| formula | symmetry | system | theory | remark | result |
|---|---|---|---|---|---|
| ScZn3AlO6 | R3m | at 3 GPa | SCAN | - | m_e* 0.36 m_e |
| monoclinic Tl3Nd2PmSe6 (thallium neodymium promethium selenide) | C2/m | - | r²SCAN+rVV10 | 4f levels left out | E above hull 0.0 meV atom⁻¹; ρ_calc 6.96 g/cm³; energy of formation including the spin-orbit interaction -1.554 eV/atom |
| Zn2SnGeP4 | I-4 | - | r2SCAN meta-GGA | - | average volume per atom 21.2 Å^3/atom |
| rhombohedral Mg4STe3 | R3m | - | HSE06 hybrid DFT | - | calculated VBM–CBM gap 2.66 eV |
| orthorhombic Mg2PaNpO8 (magnesium protactinium neptunium oxide) | Cmmm | - | r2SCAN meta-GGA | - | ΔH_f -3.08 eV/atom |
| monoclinic Ta6O (tantalum oxide) | C2/m | -2.4% biaxial strain in the (001) plane | DFT (PBEsol) | - | min. optical phonon freq. at Γ (imag. as negative) 87.55 cm⁻¹ |
| monoclinic C3IN | P2_1/m | - | PET-OMAD-S+D3(BJ) (machine-learned potential) | - | min. optical phonon freq. at Γ (imag. as negative) 40.37 cm⁻¹ |
| orthorhombic NaNH2 | - | - | HSE06 hybrid DFT | - | calculated direct band gap 3.32 eV; calculated band gap with SOC 3.32 eV |
| hexagonal MoTaAlC (molybdenum tantalum aluminum carbide) | P6_3mc | - | HSE06 hybrid DFT | - | ΔH_f -0.42 eV/atom |
| Zn3BeO4 | I-42m | - | r2SCAN meta-GGA | - | E above hull 39 meV atom⁻¹; cohesive energy (E_coh) 4.38 eV/atom; ρ_calc 5.42 g/cm³ |
| AlGaSb (37.5% Al)–aluminum antimonide heterointerface (substrate: InAs(001)) | - | - | HSE06 + spin-orbit coupling | - | conduction band offset ΔE_c (positive if lower in Al0.375Ga0.625Sb) 0.069 eV; valence band offset ΔE_v (positive if lower in AlSb) 0.286 eV; calculated bandgap of Al0.375Ga0.625Sb 1.064 eV; calculated bandgap of AlSb 1.419 eV |
| löllingite (FeAs2) | - | - | r²SCAN + spin-orbit coupling | The undoped crystal's own electrons and holes change the coefficient by 10 μV/K or more up to 10¹⁹ per cm³ at 600 K and up to 10²⁰ at 900 K, and the second set's often at heavier doping and lower temperature too. Those values, of which some even have their sign reversed, hang on the gap, and on giving electrons and holes the same relaxation time. r2SCAN usually makes a gap too narrow. HSE06 gives these bands a gap of 1.29 eV | undoped electrical conductivity over relaxation time at 300 K 0.00041 ×10¹⁸ per Ω m s; undoped electrical conductivity over relaxation time at 600 K 0.15 ×10¹⁸ per Ω m s; undoped electrical conductivity over relaxation time at 900 K 1.3 ×10¹⁸ per Ω m s |